Calculated properties

Pd3Pb2Se2 [R-3m] was studied in r²SCAN, where its K0 equals 64 GPa. Within r²SCAN, tetragonal La6YIn [P4/mmm, no. 123] is found to have a K0 of 29 GPa.